Calculated properties

Within r²SCAN, ZrTiB4 [Immm] is found to have a unit cell volume of 113.6 Å³, a number of formula units Z of 2 and a volume per atom of 9.470 Å³. Within r²SCAN, LaFe2PN [Cmcm] is found to have a unit cell volume of 267.8 Å³ and a number of atoms in the cell of 20. V3Pd2 [I4/mmm] was studied in r²SCAN+SOC, where its unit cell volume equals 138.9 Å³ and its number of atoms in the cell equals 10. Ca2IrI [R-3m] was studied in r²SCAN+rVV10, where its unit cell volume (hexagonal axes) equals 337.2 Å³ and its number of formula units Z equals 3. Within HSE, Li4Co7O16 [P21] is found to have a unit cell volume (54 atoms) of 513.7 Å³. Within r²SCAN, Hf3Pd2CuAl3 [P-62m] is found to have a unit cell volume of 152.2 Å³, a number of formula units Z of 1 and a volume per atom of 16.91 Å³. Within PET-OMAD-S (machine-learned potential), Ta3MoAsP3 [Amm2] is found to have a unit cell volume of 248.4 Å³, a number of formula units Z of 2 and a volume per atom of 15.52 Å³. Y2Pt5Si2 [P4/mmm] was studied in GGA-PBEsol, where its unit cell volume equals 151.1 Å³ and its number of atoms in the cell equals 9.